According to r²SCAN, TiMn2Rh3 [#123] has a max. atomic-sphere spin moment ms of 3.95 μ_B.
At the r²SCAN level, Ca2FeN2 [#62] shows a max. atomic-sphere spin moment ms of 2.70 μ_B and a relative energy of the lowest-lying non-altermagnetic spin structure (lowest altermagnet taken as zero) of -5.4 meV per magnetic atom.
At the r²SCAN+rVV10 level, La7HgBr12 [#148] shows a max. atomic-sphere spin moment ms of 0.51 μ_B.
At the r²SCAN level, SrAgF4 [C2/m] shows a max. atomic-sphere spin moment ms of 0.58 μ_B.
According to r²SCAN+rVV10, GdYH2Br4 [#187] has a max. atomic-sphere spin moment ms of 6.85 μ_B.
According to r²SCAN, Nb6CoRu [Pm-3] has a max. atomic-sphere spin moment ms of 1.52 μ_B.
At the r²SCAN+U level, NiPtTeO6 [#102] shows a max. atomic-sphere spin moment ms of 1.68 μ_B and a relative energy of the lowest-lying non-altermagnetic spin structure (lowest altermagnet taken as zero) of -6.2 meV per magnetic atom.
According to r²SCAN, FeIr3 [P63/mmc] has a max. atomic-sphere spin moment ms of 3.17 μ_B.
According to r²SCAN+U, SrV(PO4)2 [C2/m] has a max. atomic-sphere spin moment ms of 0.80 μ_B.
At the r²SCAN+U level, CuIrF6 [#15] shows a max. atomic-sphere spin moment ms of 0.78 μ_B and a relative energy of the lowest-lying non-altermagnetic spin structure (lowest altermagnet taken as zero) of -5.0 meV per magnetic atom.
At the r²SCAN+U+rVV10 level, FeSb2O3Br2 [P-1] shows a max. atomic-sphere spin moment ms of 3.41 μ_B.
At the r²SCAN+U level, Li4Fe3GaO8 [#166] shows a max. atomic-sphere spin moment ms of 4.00 μ_B.
At the r²SCAN+U level, MgMnB2O5 [#2] shows a max. atomic-sphere spin moment ms of 4.14 μ_B.
According to r²SCAN+U, Ag2ZnMnO4 [#10] has a max. atomic-sphere spin moment ms of 2.71 μ_B.
At the r²SCAN level, AgIr2F11 [#140] shows a max. atomic-sphere spin moment ms of 0.85 μ_B and a relative energy of the lowest-lying non-altermagnetic spin structure (lowest altermagnet taken as zero) of -1.2 meV per magnetic atom.
At the r²SCAN level, GdO2 [#12] shows a max. atomic-sphere spin moment ms of 6.85 μ_B.
At the r²SCAN+U level, Na5LiCo2(CO3)2(PO4)2 [#1] shows a max. atomic-sphere spin moment ms of 2.62 μ_B.
According to r²SCAN+U, SrNi2Ti2O7 [#42] has a max. atomic-sphere spin moment ms of 1.65 μ_B and a relative energy of the lowest-lying non-altermagnetic spin structure (lowest altermagnet taken as zero) of -65 meV per magnetic atom.
According to r²SCAN+U, NiGa2VO6 [#15] has a max. atomic-sphere spin moment ms of 1.69 μ_B.
At the r²SCAN+U level, La2Co2O5 [Pnma] shows a max. atomic-sphere spin moment ms of 2.51 μ_B, an average spin splitting in the highest 1 eV of occupied states of 0.021 eV, an avg. spin splitting (CBM to CBM + 1 eV) of 0.008 eV and a relative energy of the lowest-lying non-altermagnetic spin structure (lowest altermagnet taken as zero) of 4.1 meV per magnetic atom.
At the r²SCAN+rVV10 level, NbMoSe4 [P-6m2] shows a max. atomic-sphere spin moment ms of 0.48 μ_B.
At the r²SCAN level, ZnMnS2 [P3m1] shows a max. atomic-sphere spin moment ms of 4.11 μ_B.
At the r²SCAN level, La4Fe2Sn5 [#2] shows a max. atomic-sphere spin moment ms of 2.74 μ_B.
According to r²SCAN+rVV10, FeNbS5 [#11] has a max. atomic-sphere spin moment ms of 3.41 μ_B.
At the r²SCAN+U level, CuMgMn3O8 [#8] shows a max. atomic-sphere spin moment ms of 2.64 μ_B.
At the r²SCAN level, Sc4TiGa5 [#123] shows a max. atomic-sphere spin moment ms of 0.85 μ_B.
According to r²SCAN+U+rVV10, FeThBr6 [#15] has a max. atomic-sphere spin moment ms of 3.65 μ_B.
According to r²SCAN+rVV10, CsAuPaTe3 [#63] has a max. atomic-sphere spin moment ms of 1.08 μ_B.
At the r²SCAN level, V2RhPd5 [#55] shows a max. atomic-sphere spin moment ms of 1.62 μ_B and a relative energy of the lowest-lying non-altermagnetic spin structure (lowest altermagnet taken as zero) of -25 meV per magnetic atom.
According to r²SCAN, TaFe3B2 [#191] has a max. atomic-sphere spin moment ms of 1.86 μ_B.
According to r²SCAN, SrCa2Fe6As6 [C2/m] has a max. atomic-sphere spin moment ms of 2.82 μ_B and a relative energy of the lowest-lying non-altermagnetic spin structure (lowest altermagnet taken as zero) of -72 meV per magnetic atom.